r2SCAN+rVV10 predicts that CdIrBr6 (space group C2/m) has a magnetic moment per atom of 0.00 μ_B/atom.
DFT-r2SCAN gives SnNi₃Sb₅ (space group P2/m, no. 10) a ρλ product along the least favorable axis of 29.1 ×10⁻¹⁶ Ω m².
r2SCAN+rVV10 gives InCu₂Bi₂O₄Se₂ (space group I4/mmm, no. 139) an ε′(633 nm) of 7.0 and an optical dielectric constant (imaginary part, 633 nm) of 1.6.
DFT-r2SCAN gives the V_Si–Hᵢ pair in zirconium silicate (ZrSiO₄) (space group I4₁/amd, no. 141) (remark: the host may rearrange around v_Si–H_i(0); the host may rearrange around v_Si(-1); v_Si can rearrange into a lower defect) a binding energy of the complex for (V_Si–Hᵢ)⁰ from V_Si⁻ + Hᵢ⁺ (> 0 is attractive) of 2.47 eV.
r2SCAN+U predicts that NiAgF₃ (space group Cmcm, no. 63) has a volume per atom of 12.1 Å³ per atom.
r2SCAN+U predicts that Nb₂CrO₆ (space group C2/c, no. 15) (T = 600 K) has a single-grain lattice thermal conductivity κ_l (a axis, 100 nm grain) of 1.9 W/(m K), a b-axis lattice thermal conductivity of a single 100 nm grain of 2.2 W/(m K) and a phonon thermal conductivity in the c direction inside one 100 nm grain of 3.7 W/(m K).
r2SCAN+U predicts that 4H-Mn₂SrBaO₆ (T = 600 K) has a lattice thermal conductivity κ_L of 2.5 W/(m K), a κ_L (isotopically pure) of 2.5 W/(m K), a κ_lat (grain size 100 nm) of 2.3 W/(m K), a lattice thermal diffusivity of 0.80 mm²/s, a heat capacity at constant volume (C_v) of 3.16 MJ/(m³ K) and a heat-capacity-weighted anharmonic phonon linewidth as a percentage of frequency of 4.5.
r2SCAN+U gives Sc₂MnTeO₈ (space group Cmmm, no. 65) a volume per atom of 11.2 Å³ per atom.
r2SCAN+U predicts that Hf₄Cu₃SrO₁₂ (space group Im3̄, no. 204) has a Cu-projected spin moment magnitude from a calculation with spin-orbit coupling of 0.70 Bohr magnetons.
DFT-PBEsol predicts that ordered Ga₀.₇₅Al₀.₂₅N (space group R3m, no. 160) (-0.8% [112̄0] uniaxial strain) has an E_strain of 0.647 meV atom⁻¹ and a uniaxial stress (+ tensile, − compressive) of -2.333 GPa.
DFT-r2SCAN gives Cd₂Ag₃GeO₆ (space group C2/m, no. 12) a volume per atom of 14.0 Å³ per atom.
DFT-r2SCAN predicts that MoY₃B₇ (space group Cmcm, no. 63) has an imaginary part of the interband dielectric function at 0.5 eV of 49, an imaginary part of the interband dielectric function at 0.75 eV of 23, an imaginary part of the interband dielectric function at 1 eV of 20, an imaginary part of the interband dielectric function at 1.25 eV of 21, an imaginary part of the interband dielectric function at 1.5 eV of 15 and an imaginary part of the interband dielectric function at 2 eV of 15.
DFT-r2SCAN gives Ba2CuAu (space group Pmc21) a resistivity ρ at 300 K of 68.0 uOhm cm.
r2SCAN+U gives Nb₂NiMg₂O₈ (space group C2/c, no. 15) (T = 300 K) a lattice thermal conductivity κ_L of 5.9 W/(m K), a κ_L (isotopically pure) of 5.9 W/(m K), a κ_lat (grain size 100 nm) of 4.2 W/(m K), a lattice thermal diffusivity of 2.1 mm²/s, a heat capacity at constant volume (C_v) of 2.82 MJ/(m³ K) and a heat-capacity-weighted anharmonic phonon linewidth as a percentage of frequency of 1.7.
r2SCAN+rVV10 with HSE06 band edges predicts that the R3̄ BiI₃(011̄2)/Cmc2₁ Si₂N₂O(110) heterojunction has a valence-band edge of BiI₃ above that of Si₂N₂O of 0.709 eV and a conduction-band edge of BiI₃ above that of Si₂N₂O of -3.94 eV.
DFT-r2SCAN gives ZnNiLa (space group P6̄2m, no. 189) an ε′(633 nm) of -5.0 and an optical dielectric constant (imaginary part, 633 nm) of 23.
DFT-HSE06 predicts that Pt₂NiRb₂O₆ (space group C2/m, no. 12) has a calculated E_g^dir of 3.54 eV and a bandgap calculated with spin–orbit coupling (SOC) of 3.51 eV.
r2SCAN+rVV10 shifted to the HSE06 gap predicts that C₁₁H₁₂N₄O₃S (space group P1̄, no. 2) has a RI at 589 nm (vibration direction 42° from a) of 1.58, an index of refraction at 55° to the b-axis for a wavelength of 589 nm of 1.96 and an index of refraction at 42° to the b-axis for a wavelength of 589 nm of 2.07.
r2SCAN+rVV10 gives HfBaSe₂ (space group P6₃/mmc, no. 194) a crystallographic density D_x of 7.81 g/cc, a ΔE vs. competing phases of 340 meV atom⁻¹, an energy of cohesion of 5.13 eV per atom and a density of states at the Fermi level of 0.74 per eV per atom.
DFT-HSE06 predicts that a Gaᵢ center in inverse spinel magnesium gallate (space group Imma, no. 74) has a (+/3+) thermodynamic transition level above the valence band edge of 3.61 eV and a (+/3+) thermodynamic transition level below the conduction band edge of 0.94 eV.
r2SCAN+rVV10 with HSE06 band edges predicts that the Pna2₁ LiB₃O₅(100)/R3̄c Ba₃W₂O₉(011̄2) heterojunction has a valence-band edge of LiB₃O₅ above that of Ba₃W₂O₉ of -0.0515 eV and a conduction-band edge of LiB₃O₅ above that of Ba₃W₂O₉ of 3.44 eV.
HSE06 + spin-orbit coupling predicts that electrons in β-lead fluoride has a (S²σ/τ)_max at T = 300 K of 15 ×10¹⁰ W/(m K² s), a (S²σ/τ)_max at T = 600 K of 39 ×10¹⁰ W/(m K² s) and a (S²σ/τ)_max at T = 900 K of 65 ×10¹⁰ W/(m K² s).
DFT-r2SCAN predicts that Sr2(OH)2ICl (space group P3m1) has a hull distance of 15 meV atom⁻¹, an energy of cohesion of 4.24 eV per atom, a crystallographic density D_x of 3.74 g/cc and a formation enthalpy with spin-orbit coupling of -2.177 eV per atom.
PET-OMat-S (machine-learned potential) predicts that Ni₃Fe₄Pt (space group C2, no. 5) has a shear modulus (VRH average) of 67.25 GPa, a Young's modulus (Voigt–Reuss–Hill average) of 177.4 GPa, a Voigt-Reuss-Hill Poisson ratio ν_VRH of 0.319, a longitudinal acoustic velocity (polycrystalline average) of 4.952 km s⁻¹, a polycrystalline shear wave velocity of 2.554 km s⁻¹ and an elastic Debye temperature θ_D of 372.2 K.